Calculated properties

A Zn interstitial defect (Zn_i) in 2H-WSe2 (P63/mmc) was studied in HSE06 hybrid DFT (remark: further charges may be stable), where its zero-phonon line (ZPL) for hole capture at q = 0 equals 0.90 eV, its Franck–Condon relaxation energy on hole trapping by the 0 charge state equals 0.02 eV, its emission peak energy for radiative hole capture in charge state 0 equals 0.87 eV and its full width at half maximum of the emission band at 300 K for hole capture at charge 0 equals 0.08 eV.
Within r2SCAN meta-GGA, melt-quenched amorphous FeCoB (atomic ratio Fe:Co:B = 58:7:35) (remark: a learned potential made the glass; this method failed its lab check) is found to have a κ_ph at 300 K of 0.87 W/(m·K).
Within HSE06 hybrid DFT, Al4NPAs2 (P-42m) ((001)-plane biaxial strain: +2%) (remark: without LO-TO splitting) is found to have a highest Γ-point phonon frequency of 492 cm⁻¹.
an interfacial Sn impurity occupying the Al, Ga or In site in the In0.5Al0.5As-on-In0.5Ga0.5As(001) heterostructure (sheet concentration of 1.44×10¹⁴ atoms/cm²) was studied in r2SCAN meta-GGA, where its substitutional impurity energy on the indium site in the bulk region of In0.5Ga0.5As, referenced to the principal interface site equals -0.02 eV, its substitutional impurity energy on the gallium site in the bulk region of In0.5Ga0.5As, referenced to the principal interface site equals -0.05 eV, its energy on the In site in the eighth atomic layer of In0.5Ga0.5As relative to the main interface site equals -0.02 eV, its impurity energy on the Ga sublattice in the fourth atomic plane of In0.5Ga0.5As, referenced to the principal interfacial site equals 0.00 eV, its energy for Ga-site substitution in the second In0.5Ga0.5As atomic layer with respect to the main interfacial site equals 0.02 eV and its total energy with the impurity replacing In in the first atomic layer of In0.5Al0.5As minus that with it at the main interface site equals 0.07 eV.